Simulation summary

## CuGeAsS [Pmn21], temperature: 300
r2SCAN results
κ_ph ∥ c (300 K, BTE, r2SCAN): 9.46 W/mK

## LaY3Rh3PtSbTe3 [Amm2], temperature: 300
r2SCAN results
κ_ph ∥ c (300 K, BTE, r2SCAN): 1.65 W/mK

## KLi2Ba4Fe2H15 [P-3m1], temperature: 300
r2SCAN results
κ_ph ∥ c (300 K, BTE, r2SCAN): 2.82 W/mK